BaIn<sub>2</sub>La<sub>2</sub>S<sub>7</sub> [Pbam]
functional: HSE06+D3
unit cell volume: 561.8 Å³
number of formula units Z: 2

InTi<sub>2</sub> [P6<sub>3</sub>/mmc]
functional: DFT-r2SCAN
unit cell volume: 110.3 Å³
number of atoms in the cell: 6

B<sub>4</sub>GaN<sub>3</sub>P<sub>2</sub> [R3m]
functional: PET-OMAD-S (machine-learned potential)
volume of the conventional unit cell (hexagonal axes): 277.5 Å³
number of formula units Z: 3

Ag<sub>2</sub>SnTe<sub>4</sub>Zn [I-4]
functional: r2SCAN+rVV10
volume of the unit cell (Z = 2): 505.3 Å³

Hg2Mg3ZnS4Se2 [Pm]
functional: DFT-HSE06
unit cell volume: 292.6 Å³
number of formula units Z: 1

AgGaMg<sub>2</sub>S<sub>2</sub>Se<sub>2</sub> [Fmm2]
functional: SevenNet-l3i5 (machine-learned potential)
cell volume V (32 atoms): 781.0 Å³

Al<sub>2</sub>GaNP<sub>2</sub> [Imm2]
functional: PET-OMAD-S (machine-learned potential)
unit cell volume (12 atoms): 200.5 Å³
volume per atom: 16.71 Å³

MgS<sub>3</sub>Zn<sub>2</sub> [P-4m2]
functional: DFT-PBEsol
unit cell volume (Z = 2): 243.2 Å³

Al<sub>5</sub>GaP<sub>6</sub> [Pmm2]
functional: RPBE
unit cell volume: 257.0 Å³
number of formula units Z: 1

monoclinic Cr5Te8 [C2/m]
functional: SevenNet-l3i5 (machine-learned potential)
cell volume V: 661.2 Å³
number of atoms in the cell: 26

Ga<sub>2</sub>Mg<sub>2</sub>S<sub>5</sub> [P-3m1]
functional: r2SCAN+D3(BJ)
unit-cell volume: 178.5 Å³
number of atoms in the cell: 9
volume per atom: 19.83 Å³

ordered Zr<sub>0.5</sub>Ti<sub>0.5</sub>GeO<sub>4</sub> [I-4]
functional: DFT-HSE06
conventional cell volume (24 atoms): 237.0 Å³

CaLa<sub>2</sub>Se<sub>3</sub> [P-3m1]
functional: DFT (LDA)
unit cell volume (Z = 1): 156.0 Å³

CsIr<sub>2</sub>P<sub>2</sub> [I4/mmm]
functional: DFT-r2SCAN
unit cell volume: 225.0 Å³
number of atoms in the cell: 10

NbSi<sub>6</sub>TaTi [P2]
functional: PET-MAD-S 1.6 (machine-learned potential)
unit cell volume (Z = 1): 127.8 Å³
volume per atom: 14.20 Å³

LaZnGa [P4/nmm]
functional: DFT-r2SCAN
volume of the unit cell: 142.0 Å³
number of atoms in the cell: 6

AlKSi [P4/nmm]
functional: DFT-r2SCAN
unit cell volume (Z = 2): 149.2 Å³

Ba<sub>3</sub>FeN<sub>4</sub>Ti [P-42m]
functional: DFT-r2SCAN
unit cell volume (Z = 1): 203.4 Å³

Lu2HgS4 [Fd-3m]
functional: SevenNet-l3i5 (machine-learned potential)
cell volume (Z = 8): 1386 Å³

FeScSi [P-62m]
functional: DFT (LDA)
remark: doubtful
volume of the unit cell: 123.0 Å³
number of atoms in the cell: 9

InTi4N2S [P-6m2]
functional: DFT-r2SCAN
conventional cell volume (8 atoms): 106.0 Å³
volume per atom: 13.25 Å³

stannite-type CdCu<sub>2</sub>GeTe<sub>4</sub>
functional: DFT-PBEsol
conventional cell volume: 448.1 Å³
number of atoms in the cell: 16

Co<sub>5</sub>MnPt<sub>4</sub> [C2/m]
functional: DFT-r2SCAN
unit cell volume (Z = 2): 263.4 Å³

2H-SSeW [P6<sub>3</sub>mc]
functional: PBE+D3(BJ)
cell volume: 111.3 Å³
number of atoms in the cell: 6